First-principles data

crystal & space group & case & method & remark & result \\
\hline
triclinic C6H9N3S & P-1 & - & r²SCAN+rVV10 & - & mean net atomic charge of C from Bader analysis 0.27 e; mean net atomic charge of H from Bader analysis 0.15 e; mean net atomic charge of N from Bader analysis -1.00 e; mean net atomic charge of S from Bader analysis 0.02 e \\
Gd2S3-type Y2O3 & - & (101) facet, Y-terminated, with O beneath & DFT-r2SCAN & - & scalar surface stress ½ Tr f (positive if tensile) -0.9 N/m \\
Cu(C10H10N4)(NO3)2 & P-1 & - & r²SCAN+rVV10 & the magnetic order is undecided & net magnetic moment μ 0.03 μ_B/atom \\
YZnSi & P-6m2 & - & DFT-r2SCAN & - & (ρλ)_max (worst transport axis) 17.2 ×10⁻¹⁶ Ω m² \\
monoclinic LiBH4·H2O & P21/c & (001) facet, O-terminated, with H beneath, from the bulk band edges & DFT-HSE06 & - & valence band maximum below the vacuum level 8.54 eV \\
monoclinic K4Ba2SnP4 & Cc & - & r²SCAN+rVV10 & - & mean net atomic charge of K from Bader analysis 0.74 e; mean net atomic charge of Ba from Bader analysis 1.32 e; mean net atomic charge of Sn from Bader analysis 0.79 e; mean net atomic charge of P from Bader analysis -1.60 e \\
orthorhombic Y3NS3 & Pnma & temp. 600 K & DFT-r2SCAN & - & v_median of heat carriers along the axis of smallest κ 2.2 km/s; median relaxation time of heat-carrying phonons along the lowest-κ direction 6.8 ps \\
triclinic KAg2SbS3 & P-1 & - & DFT-HSE06 & - & calculated minimum direct energy gap 2.61 eV; calculated band gap in the presence of spin-orbit coupling 2.57 eV; calculated Eg^dir (with SOC) 2.59 eV \\
NaFePb2O6 & R3 & - & DFT-PBEsol & doubtful & lowest Γ-point phonon frequency excluding acoustic modes (imaginary reported as negative) 95.53 cm^-1 \\
rhombohedral Ag5NiSn2 & R3m & - & RPA@r²SCAN & doubtful: it includes the strain energy of another functional's geometry & formation energy 0.05 eV/atom \\
cubic Y2Pd6P & Fm-3m & - & DFT-r2SCAN & - & lightness (L*) 71; color coordinate a* -8; yellowness (b*) -10; CIELAB chroma 13 \\
I-42d ZnSnSb2(110) on P-4m2 HgCdTe2(112) [zincblende (110)], fit 4 & - & - & r²SCAN+rVV10 & not checked against measurements & valence band discontinuity ΔEv (positive if higher in ZnSnSb2) 0.37 eV; conduction band discontinuity ΔEc (positive if higher in ZnSnSb2) 0.37 eV \\
tetragonal TiAgGe2 & P4/nmm & - & DFT-HSE06 & without LO-TO splitting & highest-frequency Γ mode without LO–TO splitting 244 cm^-1 \\
OsSb2(101)/BeS(100) stack & - & - & r²SCAN+rVV10 with HSE06 band edges & - & valence band discontinuity ΔEv (positive if higher in OsSb2) 1.68 eV; conduction band discontinuity ΔEc (positive if higher in OsSb2) -1.51 eV \\
rhombohedral TiSn2Se3S3 & R3 & - & rev-vdW-DF2 & - & average volume per atom 23.8 Å³ per atom \\
I41/a SrWO4(001) on Cmcm InPO4(011) & - & - & r²SCAN+rVV10 & - & W_sep 1.18 J m-2; minimum interfacial distance 2.08 Å; interface dipole potential -1.01 eV \\